First-principles data

Within r2SCAN+rVV10, C13H15NO2 in P-1 is found to have a unit cell volume of 526.4 Å³ and a number of formula units Z of 2.
Within r2SCAN, CuIr2Mo in P4/mmm is found to have a unit cell volume (4 atoms) of 55.58 Å³.
Within r2SCAN, InLa3O6 in Cmc21 is found to have a unit cell volume of 658.4 Å³, a number of atoms in the cell of 40 and a volume per atom of 16.46 Å³.
Au3GaMn in Cmcm was studied in r2SCAN, where its unit cell volume equals 334.0 Å³ and its number of formula units Z equals 4.
C15 HfZn2 in Fd-3m was studied in r2SCAN, where its unit cell volume (24 atoms) equals 387.5 Å³.
Within PBE+U, CoCrCsF6 in C2/m is found to have a unit cell volume (Z = 4) of 587.9 Å³ and a volume per atom of 16.33 Å³.
Ca2Cl8MnTl in P2/m was studied in r2SCAN+U+rVV10, where its unit cell volume equals 317.5 Å³ and its number of atoms in the cell equals 12.
BiCo2O8Sb in Immm was studied in MACE-MPA-0 (machine-learned potential), where its unit cell volume (Z = 2) equals 282.4 Å³ and its volume per atom equals 11.77 Å³.
Within r2SCAN+SOC, CsI6In2Y in R3 is found to have a unit cell volume (hexagonal axes) of 1492 Å³, a number of formula units Z of 3 and a volume per atom of 49.74 Å³.
Sr2GeO4 in P21/m was studied in PET-MAD-S 1.6+D3(BJ) (machine-learned potential), where its unit cell volume equals 215.9 Å³, its number of formula units Z equals 2 and its volume per atom equals 15.42 Å³.
Within r2SCAN, HfNbSn in P4/nmm is found to have a unit cell volume (6 atoms) of 124.9 Å³.
C4H6Cl10Ge4 in P-1 was studied in MACE-MPA-0+D3(BJ) (machine-learned potential), where its unit cell volume equals 497.1 Å³ and its number of formula units Z equals 1.
BaSe2Zn in I-42d was studied in HSEsol, where its unit cell volume (Z = 4) equals 436.5 Å³ and its volume per atom equals 27.28 Å³.
Within r2SCAN, Fe2Rh in Cmcm is found to have a unit cell volume of 154.7 Å³, a number of atoms in the cell of 12 and a volume per atom of 12.89 Å³.
Fe3Pd4 in C2/m was studied in r2SCAN, where its unit cell volume equals 195.2 Å³ and its number of atoms in the cell equals 14.
Within r2SCAN, AlAu4Mg3 in P4/mmm is found to have a unit cell volume of 136.8 Å³ and a number of formula units Z of 1.